r²SCAN gives NSb$_{2}$Ti$_{4}$ (I4/mmm, no. 139) a net spin moment (with spin-orbit coupling) of 0.43 μB per formula unit.